Simulation summary

LiEu2IrO6 (space group P2_1/c), 151Eu Mössbauer effect | r²SCAN | Eu IS vs. EuF3 -2.5 mm/s
double perovskite NiMnSc2O6(001), outermost layer a half layer of Sc2O2, subsurface O | r²SCAN+U | on-site magnetic moment μ of the outermost Mn atoms 2.60 μB | on-site magnetic moment μ of the outermost Ni atoms 1.59 μB
CdHg3STe3 (space group Pmm2), Ga_Cd center, 1-in-4 replacement | r²SCAN | calculated E_LUMO − E_HOMO 0.000 eV
Ag8Zn2Al (space group C2/m) | r²SCAN (remark: metallic, and in good metals electrons carry most of the heat) | ratio of bulk to shear moduli (K/G) 3.65 | longitudinal acoustic velocity 3.93 km/s | shear wave velocity 1.76 km/s | average sound velocity 1.99 km/s | Debye temperature 233 K | minimum lattice thermal conductivity 0.64 W m-1 K-1
InS (space group Pnnm), interstitial H | r²SCAN with HSE06 band edges | transition level (−/+) above E_v 1.71 eV | transition level (−/+) below E_c 0.49 eV
LaAg(SeO4)2 (space group P-1) | r²SCAN | average electron effective mass 0.52 m0
AlTi4N3 (space group P63/mmc) | anisotropic Eliashberg theory in r²SCAN | r2SCAN superconducting critical temperature from the anisotropic Eliashberg equations with any spin–orbit coupling (SOC) correction applied 0.0 K
YPt3P (space group I4mm) | r²SCAN | Y 4d partial density of states at the Fermi level per eV per Y atom 0.31 | Pt 5d partial density of states at the Fermi level per eV per Pt atom 0.28 | P 3p partial density of states at the Fermi level per eV per P atom 0.31
amorphous Hf82Lu18 oxide | r²SCAN+rVV10 (remark: a learned potential made the glass) | mass per unit volume 9.56 g/cm³
K2MgCl4 (space group I4/mmm), electrons | r²SCAN+SOC | S at carrier concentration 1e+18 cm⁻³ and T = 300 K -383 uV/K | S at carrier concentration 1e+19 cm⁻³ and T = 300 K -194 uV/K | S at carrier concentration 1e+20 cm⁻³ and T = 300 K -59 uV/K
monoclinic zirconium(IV) oxide (space group P2_1/c) | r²SCAN | theoretical density 5.78 g/cm³ | energy above the convex hull of competing phases -364 meV atom⁻¹ | crystal binding energy relative to isolated atoms 7.53 eV atom⁻¹; vs observed: density = 5.89 g/cm³ (baddeleyite, specific gravity), cohesive energy = 7.59 eV per atom (atomization enthalpy at 298 K, from measured heats, thermochemical cycle)
1T-VS2 (space group P-3m1), double counting: fixed, kelvin: 600 | PBEsol+DMFT at 600 K with a fixed double counting, paramagnetic | DMFT bandgap E_g in the PM phase 0.0 eV | DMFT quasiparticle mass enhancement m*/m_b 1.50 | linear specific-heat coefficient γ (DMFT, per f.u.) 10.5 mJ/(mol K²) | largest dynamically screened local magnetic moment along a single axis in the paramagnetic phase (DMFT) 0.50 μB | largest unscreened (instantaneous) local moment along one axis within DMFT 1.85 μB
CN (space group Pnnm) | r²SCAN | atomic volume 6 A^3/atom
scheelite scandium orthovanadate, N_O center | r²SCAN with HSE06 band edges (remark: further charges may be stable) | ZPL energy for electron capture by the 0 charge state 2.14 eV | E_rel (e⁻ capture at q = 0) 0.91 eV | mean phonon energy ħω for electron capture at q = 0 72 meV | lower limit of the Huang-Rhys parameter for electron capture at q = 0 12.5 | classical NMP barrier (e⁻ capture, initial charge state 0) 0.42 eV | emission peak energy for radiative electron capture in charge state 0 1.23 eV
LaZnGa6 (space group P4/mmm) | r²SCAN | small-sphere absorption in water over the 400–700 nm range 10 μm²/μm³ | small-sphere absorption in water over the 700–1350 nm range 3.5 μm²/μm³
CsTlPbBi2 (space group I-4m2) | r²SCAN+rVV10 | Re(ε) at 633 nm 12 | imaginary part of the dielectric constant at a wavelength of 633 nm 16
Zn2Ga6Sn (space group C2/m) | r²SCAN | unscreened plasma energy of the conduction electrons 7.62 eV | minimum unscreened plasma energy over polarizations 7.37 eV | lowest plasmon energy ħω_pl 13.73 eV | plasmonic quality factor −ε_1/ε_2 at 633 nm 1.2 | solar absorptance of an opaque sample 16 % | luminous transmittance of a 10 nm thick film 10 %
TiPd8Sn2 (space group C2/m) | r²SCAN | electronic density of states N(E_F) with SO coupling 0.46 per eV per atom
ordered Sn0.6Si0.3Ge0.1 (space group R3m) | r²SCAN (remark: without LO-TO splitting) | maximum zone-center phonon frequency (no LO-TO splitting) 362 cm⁻¹
cubic ferric fluoride (space group Pm-3m) | r²SCAN+U (remark: without LO-TO splitting) | maximum zone-center phonon frequency (no LO-TO splitting) 521 cm⁻¹
uranic oxide (space group C2/c) | r²SCAN | B_0 99 GPa
Zr3Cu2Al4 (space group C2/m) | r²SCAN | 4d-projected electron count per Zr site in the occupied bands 3.2 | normalized first moment of the occupied Zr 4d projected density of states about E_F -1.91 eV | 3d-projected electron count per Cu site in the occupied bands 9.7 | normalized first moment of the occupied Cu 3d projected density of states about E_F -3.33 eV | 3p-projected electron count per Al site in the occupied bands 2.4 | normalized first moment of the occupied Al 3p projected density of states about E_F -2.70 eV
MoZn6 (space group Fm-3m) | HSE | density of states N(E) averaged over approximately E_F ± 0.2 eV 0.499 states/eV per atom
Nb10Si6C (space group P-31m), neutral C_i center, periodic cell with 34 atoms | r²SCAN | density of states N(E) averaged over approximately E_F ± 0.4 eV 0.461 states/eV per atom